Formula & Space group & Functional & Calculated energy band gap [eV] & expt. \\
\hline
LiS & I4/mmm & DFT (r2SCAN) & 1.79 & - \\
Na2TlReCl8 & P2/m & hybrid DFT (HSE06) & 0.85 & - \\
In$_{17}$NbMo$_2$TcO$_{36}$ & P1 & DFT (r2SCAN) & 1.13 & - \\
Y3RhSn2 & Pnma & hybrid DFT (HSE06) & 0.00 & - \\
C$_{16}$H$_{17}$NO$_3$S$_2$ & P$\bar{1}$ & hybrid DFT (HSE06) & 3.13 & - \\
Zn$_3$Ag & Cmmm & HISS & 0.00 & Ag0.25Zn0.75 (alloy, P63/mmc): band gap = 0 eV (a metal, no gap) \\
CsGdZnTeSe2 & Cmcm & r2SCAN+rVV10 & 2.30 & - \\
Cs4Na3CaSbTe3 & P21/m & hybrid DFT (HSE06) & 2.39 & - \\